First-principles data

AlNb2MoW2 (C2/m, #12) was studied in r2SCAN, where its polycrystalline longitudinal elastic wave velocity vl equals 5.208 km s⁻¹, its polycrystalline transverse sound velocity equals 2.432 km s⁻¹ and its Debye temperature from elastic constants equals 321.4 K.
Within PBEsol, Ba4Si3GeO12 (P1, #1) is found to have a polycrystalline longitudinal elastic wave velocity vl of 4.574 km s⁻¹, a polycrystalline transverse sound velocity of 2.497 km s⁻¹ and a Debye temperature from elastic constants of 328.8 K.
Within PET-OMat-S (machine-learned potential), plumbous oxide (Fm-3m, #225) (with the lattice vectors of BaO) is found to have a polycrystalline longitudinal elastic wave velocity vl of 2.652 km s⁻¹, a polycrystalline transverse sound velocity of 1.450 km s⁻¹ and a Debye temperature from elastic constants of 171.5 K.
MnCoB2 (Pmc21) (at 6 GPa) was studied in PBEsol, where its polycrystalline longitudinal elastic wave velocity vl equals 8.637 km s⁻¹, its polycrystalline transverse sound velocity equals 4.761 km s⁻¹ and its Debye temperature from elastic constants equals 801.1 K.